orthorhombic MgIrSn₂ intermetallic (Cmcm, no. 63)
functional: r2SCAN
density of states at the Fermi energy including spin-orbit interaction: 0.28 per eV per atom